We ran GGA-PBEsol on BaGa5Ru2 (Immm) and found that its near-Fermi-level density of states (DOS, window half-width ≈ 0.2 eV) is 0.608 states/eV per atom. We ran r²SCAN on millerite (NiS) (R3m) and found that its largest atom-resolved magnetic moment is 0.57 μB, its magnetization is 0.00 T, its Fermi-level spin polarization magnitude is 0.00 % and its energy gain of the FM state over the most stable alternative spin configuration is -5 meV per magnetic atom. When NiS (B8, P63/mmc) is measured, the ordered moment is 1.5 μB (for Ni, 0 K). We ran r2SCAN+rVV10 with HSE06 band edges on Li on the Cd site in ordered Cd0.5Zn0.5Se (R3m) (in the growth regime where the defect forms most readily) and found that its E_form (E_F at midgap) is 0.10 eV. We ran GGA-PBEsol on CrFe5Pd4 (Cmmm) (remark: doubtful) and found that its Voigt-Reuss-Hill Poisson ratio ν_VRH is 0.343, its longitudinal sound velocity v_l (polycrystalline) is 5.299 km/s, its polycrystalline transverse sound velocity is 2.592 km/s and its Debye temperature Θ_D from the average sound velocity is 372.8 K. We ran r²SCAN on La3PdRh8 (R-3m) and found that its CIELAB lightness is 83, its a* coordinate in CIELAB color space is 1, its CIELAB b* is 5 and its CIELAB chroma C* is 5. When the (010) facet of FePt3V2 (Cmmm) (outermost layer VPt, subsurface FePt) is calculated with r²SCAN, the displacement of surface vanadium atoms away from the middle of the slab is 0.03 Å and the displacement of surface platinum atoms away from the middle of the slab is -0.05 Å. We ran r2SCAN+rVV10 on UIBr6 (C2/m) and found that its average Bader volume of U is 18.8 Å³, its average Bader volume of I is 46.5 Å³ and its average Bader volume of Br is 37.7 Å³. We ran r²SCAN on the interface between Si0.9Ti0.1O1.71N0.19 and 4H-SiC (remark: a learned potential made the glass) and found that its gate dielectric density is 2.327 g/cm3 and its relative permittivity of the insulating film at optical frequencies is 2.421.